The (001) surface of RbNdW2O8 (C2/c) (ending in O over O and O, from the bulk band edges) was studied in r2SCAN (remark: 4f levels left out), where its CBM depth below vacuum equals 3.23 eV.
The (100) surface of Ca3MgSi2O8 (P21/c) (ending in O (out of CaO2) over CaO (out of CaO2) and Si, from the bulk band edges) was studied in HSE06, where its CBM depth below vacuum equals 1.58 eV.
a Ca2 Co3 O8(010) slab (P-1) (outermost layer O, subsurface O and Ca, from the bulk band edges) was studied in r2SCAN+U, where its CBM depth below vacuum equals 4.19 eV.
an Ag2 Ba1 S4 Si1(010) slab (I222) (outermost layer 2 S, subsurface BaAg2Si, from the bulk band edges) was studied in r2SCAN, where its CBM depth below vacuum equals 3.62 eV.
Within HSE06, a F1 H1 Hg1 O1(010) slab (P212121) (outermost layer OF, subsurface Hg2H2, from the bulk band edges) is found to have a CBM depth below vacuum of 4.83 eV.
an Ag2 Cl3 Na1(100) slab (I4/mmm) (slab thickness = 5.8 Å) was studied in HSE06, where its CBM depth below vacuum equals 3.31 eV.
Within HSEsol, an Ag3 Br1 I2(010) slab (Imm2) (slab thickness = 20.2 Å) is found to have a CBM depth below vacuum of 4.11 eV.
Within HSEsol, a two-dimensional (2D) nanosheet of Pt1 Se4 Te1 (P-1) (3 layers thick) is found to have a CBM depth below vacuum of 4.81 eV.
The (20-1) surface of Sr2In2O5 (C2/m) (ending in half a plane of O over Sr, from the bulk band edges) was studied in HSE06, where its CBM depth below vacuum equals 0.96 eV.
The (010) surface of MgBe2Te3 (Cc) (18.9 Å film) was studied in HISS, where its CBM depth below vacuum equals 3.02 eV.
A (100) slab of topaz (Al2SiO4F2) (outermost layer a half layer of O2F4, subsurface 2 Al, from the bulk band edges) was studied in r2SCAN, where its CBM depth below vacuum equals 3.48 eV.
Within HSE06, the (01-12) surface of Rb5InPb8 (R-3m) (ending in RbPb over Rb, from the bulk band edges) is found to have a CBM depth below vacuum of 1.92 eV.